Simulation summary

zinc-blende GaP, H_i diffusion, -1 charge state by HSE06 -> migration barrier in all three dimensions 1.00 eV
orthorhombic Si2N2O, F_i diffusion, -1 charge state by CCSD(T) embedded in RPA+ (remark: this method missed its lab check) -> migration barrier along [0 0 1] 1.01 eV
zinc-blende AlAs, He_i diffusion, neutral by CCSD(T) embedded in RPA+ -> migration energy for three-dimensional diffusion 0.74 eV
SiGe, Zn migration by the interstitial mechanism, ordered zinc-blende, charge 0 by RPA+ on HSE06's orbitals (remark: HSE06's gap at that k-point is only 0.38 eV in one structure, and the RPA is unsure at small gaps; The program warned of gap_may_close) -> migration energy for three-dimensional diffusion 1.03 eV
zinc-blende GaAs, Mn_i diffusion, +1 charge state, unpaired electrons: 4 by RPA+ on r2SCAN's orbitals -> migration energy for three-dimensional diffusion 0.34 eV
bixbyite Sc2O3, Cl_i diffusion, +1 charge state by r²SCAN (remark: this method missed its lab check) -> migration energy for three-dimensional diffusion 1.79 eV
polar orthorhombic HfO2, Cr_i diffusion, neutral, unpaired electrons: 2 by CCSD(T) embedded in RPA+ (remark: If the spin changes on the way, to 4 unpaired electrons, the barrier in r2SCAN could be as low as 1.75 eV; If the spin changes on the way, to 4 unpaired electrons, the barrier in HSE06 could be as low as 1.60 eV; The program warned of embedding_open_shell_cut; this method missed its lab check) -> migration barrier along [0 0 1] 2.50 eV